Calculated properties

lead tin telluride (Pb₃SnTe₄) (P4/mmm, tetragonal) by r2SCAN + spin-orbit coupling (remark: The undoped crystal's own electrons and holes change the coefficient by 10 μV/K or more up to 10¹⁹ per cm³ at 300 K, up to 10¹⁹ at 600 K and up to 10²⁰ at 900 K, and the second set's often at heavier doping and lower temperature too. Those values, of which some even have their sign reversed, hang on the gap, and on giving electrons and holes the same relaxation time. r2SCAN usually makes a gap too narrow. HSE06 gives these bands a gap of 0.06 eV) → undoped thermopower S at 600 K with relaxation time inversely proportional to the DOS -65 uV/K, undoped thermopower S at 900 K with relaxation time inversely proportional to the DOS -56 uV/K
yttrium hafnium sulfide (YHf₄S₈) (R-3m, rhombohedral) by r2SCAN meta-GGA → real dielectric function ε_1(633 nm) 5.1, imaginary part of the dielectric constant at a wavelength of 633 nm 1.2
ScTa4Ge3 (I4/mcm) by a learned potential, on a structure that the potential relaxed and DFT didn't → mean atomic volume of the structure optimised with a machine-learned potential and not with DFT 16.71 Å^3/atom, energy of formation ΔE_f from a machine-learned interatomic potential at the geometry optimized with that potential rather than DFT -0.476 eV atom⁻¹, MLIP energy above competing phases (MLIP-relaxed structure, no DFT relaxation) 79 meV atom⁻¹
C₁₂H₂₆Cl₂N₂O₂ (P-1, triclinic) by r2SCAN+rVV10 → DOS effective mass m_d* of the conduction band 2.8 m₀, effective density of states at the conduction band edge at 300 K 1.1e+20 cm^-3, energy separation to the next conduction band 0.30 eV, m_h* 7.7 m₀, m_h* (DOS) 7.5 m₀, valence-band effective DOS at 300 K 5.1e+20 cm^-3